Computed values

Crystal & Space group & System & Functional & Remark & Result \\
\hline
I4/mmm Ca2ZnN2(001)/P63/mmc MoTe2(0001) & - & - & r2SCAN+rVV10 & - & work of separation W_sep 0.513 J/m²; minimum interfacial distance 3.30 angstrom; interface dipole barrier -1.96 eV \\
Mg4Ni6Ge2AsO16(20-1) surface & C2/m & - & r2SCAN meta-GGA & - & specific surface energy 1.38 J/m² \\
HfMnGa & P63/mmc & - & r2SCAN meta-GGA & - & mean atomic volume 16.8 A^3/atom \\
α-tantalum hemicarbide & - & electrons in the conduction band & r2SCAN with spin–orbit coupling & The undoped crystal's own electrons and holes change the coefficient by 10 μV/K or more up to 10²¹ per cm³ at 300 K, up to 10²¹ at 600 K and up to 10²¹ at 900 K, and the second set's often at heavier doping and lower temperature too. Those values hang on the overlap, and on giving electrons and holes the same relaxation time. r2SCAN can close a real gap. HSE06 gives these bands no gap & 900 K Seebeck coefficient when doped to 1e+18 carriers per cubic centimeter -67 μV K⁻¹; 900 K Seebeck coefficient when doped to 1e+19 carriers per cubic centimeter -67 μV K⁻¹; 900 K Seebeck coefficient when doped to 1e+20 carriers per cubic centimeter -67 μV K⁻¹; 900 K Seebeck coefficient when doped to 1e+21 carriers per cubic centimeter -64 μV K⁻¹ \\
ordered CdTe0.25Se0.75 & I-42m & - & HSE06 hybrid DFT & - & computed band gap E_g 1.43 eV \\
CaVTeO6 & P-31c & - & r2SCAN meta-GGA & - & convex hull distance ΔE_hull 38 meV per atom; cohesive energy (E_coh) 5.11 eV per atom; volumetric mass density 4.58 g cm⁻³; ΔH_f (incl. SOC) -2.203 eV per atom \\
FeAs4 & C2221 & O-for-As substitution (OAs), site 8c at 0.22 0.48 0.7, in the growth that favours it most & r2SCAN with HSE06 band edges & - & charge-state -1 formation energy (E_F at the VB maximum) 2.92 eV \\
RhPt4 & I4/m & - & r2SCAN meta-GGA & - & mean Rh Bader volume 13.4 Å^3; mean Pt Bader volume 15.5 Å^3 \\
Zr4MgSn & I422 & on the lattice of Zr4AlSn & HSE06 hybrid DFT & - & computed band gap E_g 0.00 eV \\
VSe3 & P21/m & - & r2SCAN+rVV10 & - & CB effective mass m_n* within the layers 0.56 m0; electron effective mass for density of states calculations 2.2 m0; effective density of states at the conduction band edge at 300 K 8.2e+19 per cm³; E(next same-spin CB) − E(lowest CB) 0.05 eV; hole mass 1.7 m0; effective hole mass in the layer plane 1.7 m0 \\
LiAg5Cl8 & I-4 & - & r2SCAN meta-GGA & - & imaginary dielectric function ε_2 (interband only) at 3 eV 0.22; imaginary dielectric function ε_2 (interband only) at 5 eV 1.4 \\
Ce3Ag4Ge4 & Immm & - & r2SCAN meta-GGA & - & d_NN(Ge–Ge) 2.55 angstrom; first-neighbor distance r(Ag–Ge) 2.64 angstrom; first-neighbor distance r(Ce–Ag) 3.18 angstrom; first-neighbor distance r(Ce–Ge) 3.19 angstrom \\
strontium iodide & R-3m & freestanding sheet, 3 layers & rVV10 & - & cleaving energy 0.22 J/m² \\
Rb5NaSOTe & P4mm & - & AM05 & - & computed smallest direct gap 1.228 eV \\
NaS2TaO7 & Cmcm & - & HSE06+D3(BJ) & - & R at 589 nm 9.610 %; real part of the complex refractive index at 589 nm 1.899; absorption index k at 589 nm 0.000; real part of the complex refractive index at 193 nm 2.194; absorption index k at 193 nm 1.513 \\
CaYRu2Si4 & Pm & - & r2SCAN meta-GGA & - & electronic density of states at the Fermi level N(E_F) 0.33 per eV per atom \\